| compound | symmetry | functional | result |
|---|---|---|---|
| TiHfC | Fmmm | r2SCAN | volume of the unit cell (Z = 8) 315.5 Å³; volume per atom 13.14 Å³ |
| Sn3PdBa | I4mm | PBEsol | volume of the unit cell (10 atoms) 264.5 Å³ |
| Al3ZnSc2 | R-3m | PET-OMat-S (machine-learned potential) | volume of the unit cell (hexagonal axes, 18 atoms) 320.9 Å³ |
| Au2RhRu | F222 | PBEsol | volume of the unit cell 241.7 Å³; number of atoms in the cell 16 |
| C3H5N3O8 | Cmc21 | r²SCAN+rVV10 | volume of the unit cell 738.7 Å³; number of formula units Z 4; volume per atom 9.720 Å³ |
| Al2GaB3Sb6 | P3m1 | PET-MAD-S 1.6 (machine-learned potential) | volume of the unit cell (12 atoms) 280.8 Å³; volume per atom 23.40 Å³ |
| PdMg4O5 | R-3m | PBE | volume of the unit cell (hexagonal axes, 30 atoms) 304.5 Å³ |
| BiSrO3 | P21/c | r2SCAN | volume of the unit cell 310.0 Å³; number of atoms in the cell 20 |
| barium sulfite (BaSO3) | P21/m | r2SCAN | volume of the unit cell (10 atoms) 163.7 Å³; volume per atom 16.37 Å³ |
| CsGa3Te8Cl12 | P1 | r²SCAN+rVV10 | volume of the unit cell (24 atoms) 776.9 Å³ |
| Zn4CdMg3O8 | Pm | MACE-MPA-0 (machine-learned potential) | volume of the unit cell 204.9 Å³; number of formula units Z 1; volume per atom 12.81 Å³ |
| strontium orthoborate (Sr3(BO3)2) | R-3c | r2SCAN | volume of the unit cell (hexagonal axes) 889.7 Å³; number of formula units Z 6 |